Calculated properties

Compound; Symmetry; System; Functional; Surface EA (HSE06) [eV]; HSE06 ionization potential of the most stable surface [eV]
CaZrN2; R-3m; (10-14) surface; HSE06, as a correction to r²SCAN; 2.42; 3.83